Sc2Co3Al [R-3m]
functional: r2SCAN + SOC
Sc orbital moment for magnetization along the c axis: -0.005 μB
Co orbital moment for magnetization along the c axis: 0.065 μB
Co orbital moment for magnetization along the a axis: 0.063 μB

Fe₂As₃ [R3̄c, no. 167]
functional: r2SCAN + SOC
Fe orbital moment for magnetization along the a axis: 0.047 μB